V(Nb) in triclinic NbSe2Cl2 (P-1) was studied in HSE06 (remark: further charges may be stable), where its transition level above valence band (0/-1) equals 0.84 eV, its transition level below conduction band (0/-1) equals 1.03 eV, its transition level above valence band (-1/-2) equals 1.70 eV and its transition level below conduction band (-1/-2) equals 0.18 eV.

Within r2SCAN, Te(Al) in glassy LaAlO (atomic ratio La:Al:O = 20:20:60) (site-averaged) (remark: the same calculation in HSE06 failed its lab check; a learned potential made the glass) is found to have a transition level above valence band (+3/+2) of 1.29 eV, a transition level above valence band (+2/+1) of 0.34 eV, a transition level above valence band (+1/0) of 2.79 eV and a transition level above valence band (+3/+1) of 0.81 eV.

F(S) in bismuthinite (Bi2S3) (crystallographic site 4c, frac. coords. [0.21, 0.25, 0.31]) was studied in DD-RSH-CAM (remark: further charges may be stable), where its transition level above valence band (+1/-1) equals 1.91 eV and its transition level below conduction band (+1/-1) equals 0.02 eV.

Within HSE06, C(P) in chalcopyrite-type BeSiP2 is found to have a transition level above valence band (0/-1) of 0.09 eV and a transition level below conduction band (0/-1) of 1.78 eV.

Within r2SCAN with HSE06 band edges, Ti(i) in tetragonal SrTiO3 (P4mm) (remark: further charges may be stable; By its imaginary polar vibration the perfect crystal would distort at 0 K, and these numbers are for the undistorted form) is found to have a transition level above valence band (+4/+3) of 2.55 eV.

Within HSE06, B(C) in 2H-SiC (P6_3mc) (remark: further charges may be stable) is found to have a transition level above valence band (0/-1) of 0.62 eV and a transition level below conduction band (0/-1) of 2.54 eV. In experiments on SiC (4H, P63mc), the defect level above the valence band is 280 meV (for B, acceptor, hexagonal site) and the defect level above the valence band is 647 meV (for B, acceptor, cubic site, photoluminescence).

F(O) in epsilon-Bi2O3 (Pccn) (crystallographic site 4c, frac. coords. [0.25, 0.25, 0.49]) was studied in r2SCAN with HSE06 band edges, where its transition level above valence band (+1/-1) equals 3.11 eV and its transition level below conduction band (+1/-1) equals 0.17 eV.

Within HSE06, Li on Al's site in amorphous Al2O3 (mean over sites) (remark: this method failed its lab check; a learned potential made the glass) is found to have a transition level above valence band (0/-1) of 1.64 eV, a transition level below conduction band (0/-1) of 3.82 eV, a transition level above valence band (-1/-2) of 1.65 eV, a transition level below conduction band (-1/-2) of 3.81 eV, a transition level above valence band (0/-2) of 1.65 eV and a transition level below conduction band (0/-2) of 3.82 eV.

O(N) in spinel Sn3N4 (Fd-3m) was studied in HSE06, where its transition level above valence band (+1/0) equals 1.64 eV and its transition level below conduction band (+1/0) equals 0.00 eV.

N(Te) in monoclinic CuCdAlTe3 (Cm) (on the 2a site, fractional coordinates 0.15, 0, 0.88) was studied in r2SCAN+rVV10 with HSE06 band edges, where its transition level above valence band (0/-1) equals 0.04 eV and its transition level below conduction band (0/-1) equals 1.47 eV.

V(Cu) in monoclinic AgCuGeSe3 (Cc) was studied in HSE06, where its transition level above valence band (0/-1) equals 0.16 eV and its transition level below conduction band (0/-1) equals 0.29 eV.

N(O) in monoclinic Sm2CoScO6 (P2_1/c) (on the 4e position, fractional coordinates 0.14, 0.21, 0.45) was studied in DD-RSH-CAM (remark: 4f levels left out), where its transition level above valence band (+1/0) equals 1.61 eV, its transition level below conduction band (+1/0) equals 4.73 eV, its transition level above valence band (0/-1) equals 2.77 eV and its transition level below conduction band (0/-1) equals 3.57 eV.

Ga on Al's site in amorphous HfAl2O5 (mean over sites) was studied in r2SCAN (remark: the same calculation in HSE06 failed its lab check; a learned potential made the glass), where its transition level above valence band (+1/0) equals 0.10 eV, its transition level above valence band (0/-1) equals 4.55 eV, its transition level above valence band (-1/-2) equals 3.58 eV and its transition level above valence band (0/-2) equals 4.06 eV.

Within HSE06, Se(i) in orthorhombic HgZn3Se4 (Pmn2_1) is found to have a transition level above valence band (+1/0) of 0.35 eV and a transition level below conduction band (+1/0) of 1.34 eV.

Within HSE06, interstitial Al in GaAl2Sb3 (Cc) (remark: further charges may be stable) is found to have a transition level above valence band (+1/0) of 1.57 eV and a transition level below conduction band (+1/0) of 0.02 eV.

Sn(Bi) in monoclinic Bi3InMo2O12 (C2/c) (on the 4e position, fractional coordinates 0, 0.16, 0.25) was studied in r2SCAN with HSE06 band edges, where its transition level above valence band (+1/0) equals 1.88 eV, its transition level below conduction band (+1/0) equals 2.08 eV, its transition level above valence band (0/-1) equals 1.94 eV and its transition level below conduction band (0/-1) equals 2.02 eV.

Within DD-RSH-CAM, F(Se) in tetragonal Al4C2SeS (I-4) is found to have a transition level above valence band (+1/0) of 2.58 eV and a transition level below conduction band (+1/0) of 0.04 eV.

S(i) in monoclinic Mg3Se2S (Cc) was studied in r2SCAN+rVV10 with HSE06 band edges (remark: further charges may be stable), where its transition level above valence band (0/-2) equals 3.00 eV and its transition level below conduction band (0/-2) equals 0.85 eV.

Within r2SCAN with HSE06 band edges, Sb(Te) in monoclinic Cu2TiTe3 (C2/m) (crystallographic site 4i, (x, y, z) = (0.25, 0, 0.21)) is found to have a transition level above valence band (0/-1) of 0.01 eV and a transition level below conduction band (0/-1) of 0.38 eV.

O(As) in wurtzite AlAs (P6_3mc) was studied in r2SCAN with HSE06 band edges, where its transition level above valence band (+1/0) equals 1.31 eV, its transition level below conduction band (+1/0) equals 1.09 eV, its transition level above valence band (0/-1) equals 1.41 eV and its transition level below conduction band (0/-1) equals 0.98 eV.

Within r2SCAN with HSE06 band edges, C(i) in cubic Y2O3 (Ia-3) is found to have a transition level above valence band (-1/-2) of 4.57 eV and a transition level below conduction band (-1/-2) of 1.08 eV.

Within r2SCAN with HSE06 band edges, N(O) in monoclinic Hf3SnO8 (P2) (on the 2e position, fractional coordinates 0.23, 0.92, 0.33) is found to have a transition level above valence band (+1/0) of 1.32 eV, a transition level below conduction band (+1/0) of 4.19 eV, a transition level above valence band (0/-1) of 2.51 eV and a transition level below conduction band (0/-1) of 3.00 eV.

A nearest-neighbor H(i)–F(i) pair in GaN was studied in r2SCAN (remark: F_i–H_i can rearrange into a lower defect), where its transition level above valence band (+1/0) equals -0.41 eV.

Within r2SCAN with HSE06 band edges, Pr on La's site in cubic La2O3 (Ia-3) (site 24d at 0.28 0 0.25) (remark: further charges may be stable; 4f levels left out) is found to have a transition level above valence band (0/-1) of 4.64 eV and a transition level below conduction band (0/-1) of 0.28 eV.

Within DD-RSH-CAM, V(O) in orthorhombic ZrP2O7 (Pnnm) (Wyck. 8h, x/a = 0.2, y/b = 0.93, z/c = 0.27) (remark: The perfect crystal gains by a distortion that a defect or a carrier set off in another calculation, so it is probably unstable at 0 K, and these numbers are for the undistorted form) is found to have a transition level above valence band (+2/+1) of 3.44 eV, a transition level below conduction band (+2/+1) of 5.58 eV, a transition level above valence band (+1/0) of 4.44 eV, a transition level below conduction band (+1/0) of 4.58 eV, a transition level above valence band (0/-1) of 7.74 eV and a transition level below conduction band (0/-1) of 1.28 eV.

Within HSE06, Cd(B) in h-BN (P6_3/mmc) is found to have a transition level above valence band (0/-1) of 2.44 eV and a transition level below conduction band (0/-1) of 3.07 eV.

Within HSE06, As on O's site in ZnInGaO4 (R3m) (site 3a at 0 0 0.36) (remark: further charges may be stable) is found to have a transition level above valence band (0/-1) of 2.50 eV and a transition level below conduction band (0/-1) of 0.53 eV.

Within r2SCAN+rVV10 with HSE06 band edges, Zn vacancy in Ba2ZnSb2 (Ibam) is found to have a transition level above valence band (0/-1) of 0.02 eV, a transition level below conduction band (0/-1) of 0.78 eV, a transition level above valence band (-1/-2) of 0.07 eV and a transition level below conduction band (-1/-2) of 0.72 eV.

Within HSE06, N(O) in rhombohedral MgCdO2 (R3m) (on the 3a site, fractional coordinates 0, 0, 0.89) is found to have a transition level above valence band (+1/0) of 0.75 eV, a transition level below conduction band (+1/0) of 1.42 eV, a transition level above valence band (0/-1) of 1.95 eV and a transition level below conduction band (0/-1) of 0.22 eV.

V(Te) in β-GaTe was studied in r2SCAN+rVV10 with HSE06 band edges, where its transition level above valence band (0/-1) equals 0.44 eV, its transition level below conduction band (0/-1) equals 0.45 eV, its transition level above valence band (-1/-2) equals 0.69 eV and its transition level below conduction band (-1/-2) equals 0.20 eV.

Interstitial H in SrCuSb (P63/mmc) was studied in r2SCAN+rVV10 with HSE06 band edges, where its transition level above valence band (0/-1) equals 0.01 eV and its transition level below conduction band (0/-1) equals 0.40 eV.

Within HSE06, Ta(i) in rhombohedral Ag2Ta4O11 (R-3c) (remark: further charges may be stable) is found to have a transition level above valence band (+2/+1) of 3.87 eV and a transition level below conduction band (+2/+1) of 0.26 eV.